crystal & symmetry & theory & resistivity times mean free path along worst axis [×10⁻¹⁶ Ω m²] \\
\hline
Y6PtSe2S3 & C2/m & r²SCAN & 38.9 \\